Computed values

amorphous SiO2, Ga on Si's site; HSE06 hybrid DFT (remark: this method failed its lab check; a learned potential made the glass; HSE06 spreads holes too much in silica); σ of ε(0/-1) − E_VBM over sites 0.19 eV